Crystal	Symmetry	Theory	Remark	Result
Cs3AlGe2O7	C2/c	r²SCAN	-	highest phonon frequency 911 cm-1; highest longitudinal phonon frequency at gamma 911 cm-1; mean phonon frequency 332 cm-1; Debye temperature of the mean phonon frequency 637 K; widest phonon gap 113 cm-1; zero point energy 61.8 meV/atom
BiAlCrO6	P42nm	r²SCAN	-	highest phonon frequency 760 cm-1; mean phonon frequency 397 cm-1; Debye temperature of the mean phonon frequency 762 K; widest phonon gap 15 cm-1; zero point energy 73.9 meV/atom; isochoric specific heat at 298 K 0.426 J/(g K)
MgZrO3	R-3	r²SCAN	-	highest phonon frequency 738 cm-1; highest longitudinal phonon frequency at gamma 738 cm-1; mean phonon frequency 367 cm-1; Debye temperature of the mean phonon frequency 704 K; widest phonon gap 0 cm-1; zero point energy 68.3 meV/atom
Zr9S2	I4_1/amd	r²SCAN	-	highest phonon frequency 358 cm-1; mean phonon frequency 170 cm-1; Debye temperature of the mean phonon frequency 326 K; widest phonon gap 46 cm-1; zero point energy 31.6 meV/atom; isochoric specific heat at 298 K 0.291 J/(g K)
K2SiS3	C2/m	r2SCAN+rVV10	-	highest phonon frequency 631 cm-1; highest longitudinal phonon frequency at gamma 631 cm-1; mean phonon frequency 213 cm-1; Debye temperature of the mean phonon frequency 408 K; widest phonon gap 86 cm-1; zero point energy 39.6 meV/atom
HgCdTe2	Pmn2_1	r2SCAN+rVV10	-	highest phonon frequency 157 cm-1; highest longitudinal phonon frequency at gamma 157 cm-1; mean phonon frequency 92 cm-1; Debye temperature of the mean phonon frequency 176 K; widest phonon gap 9 cm-1; zero point energy 17.1 meV/atom
La2ZnS4	Pnma	r2SCAN+rVV10	-	highest phonon frequency 351 cm-1; highest longitudinal phonon frequency at gamma 351 cm-1; mean phonon frequency 175 cm-1; Debye temperature of the mean phonon frequency 336 K; widest phonon gap 0 cm-1; zero point energy 32.5 meV/atom
K2NiF4-type Sr2CoO4	-	r2SCAN+U	has imaginary modes; may be too low, without LO-TO splitting	highest phonon frequency 597 cm-1
CuMn2GeS4	I-42m	r²SCAN	may be too low, without LO-TO splitting	highest phonon frequency 313 cm-1
KMg(NH)(NH2)	Pnma	r²SCAN	-	highest phonon frequency 3522 cm-1; mean phonon frequency 841 cm-1; Debye temperature of the mean phonon frequency 1613 K; widest phonon gap 1822 cm-1; zero point energy 156.4 meV/atom; isochoric specific heat at 298 K 1.17 J/(g K)
SrMgCo(PO4)2	P-1	r2SCAN+U	-	highest phonon frequency 1164 cm-1; highest longitudinal phonon frequency at gamma 1164 cm-1; mean phonon frequency 460 cm-1; Debye temperature of the mean phonon frequency 883 K; widest phonon gap 263 cm-1; zero point energy 85.6 meV/atom
CrVMo2O6	R3	r2SCAN+U	-	highest phonon frequency 674 cm-1; highest longitudinal phonon frequency at gamma 667 cm-1; mean phonon frequency 378 cm-1; Debye temperature of the mean phonon frequency 725 K; widest phonon gap 42 cm-1; zero point energy 70.3 meV/atom
KAuSe	Cmcm	r2SCAN+rVV10	-	highest phonon frequency 246 cm-1; highest longitudinal phonon frequency at gamma 246 cm-1
Zn3BeO4	I-42m	r²SCAN	-	highest phonon frequency 790 cm-1; highest longitudinal phonon frequency at gamma 789 cm-1; mean phonon frequency 388 cm-1; Debye temperature of the mean phonon frequency 745 K; widest phonon gap 112 cm-1; zero point energy 72.2 meV/atom
Ba2Cd(BO3)2	C2/m	r²SCAN	-	highest phonon frequency 1334 cm-1; highest longitudinal phonon frequency at gamma 1333 cm-1; mean phonon frequency 429 cm-1; Debye temperature of the mean phonon frequency 824 K; widest phonon gap 226 cm-1; zero point energy 79.9 meV/atom
GeIrSe	P21	r²SCAN	-	highest phonon frequency 318 cm-1; highest longitudinal phonon frequency at gamma 318 cm-1; mean phonon frequency 186 cm-1; Debye temperature of the mean phonon frequency 357 K; widest phonon gap 17 cm-1; zero point energy 34.6 meV/atom